Calculated properties

Within r²SCAN+U ΔSCF estimate, F6 K1 Rb1 Si1 in #216 (site: Rb) is found to have an estimated energy gap from the Eu²⁺ 5d level to the bottom of the conduction band of 0.62 eV.
Within r²SCAN+U, at the ground state's structure, Br2 Sr1 in #61 is found to have an estimated energy gap from the Eu²⁺ 5d level to the bottom of the conduction band of 1.12 eV.